With r2SCAN+rVV10, we obtain for SrCdInBr5 (space group C2/c) a mean atomic volume of 36 Å3/atom.
With r2SCAN+rVV10, we obtain for KGaThBr6 (space group P-31c, No. 163) an energy above hull (E_hull) of 74 meV per atom, a cohesive energy of 3.76 eV/atom, a crystallographic density Dx of 4.02 g/cm³ and a ΔEf with SOC of -1.625 eV/atom.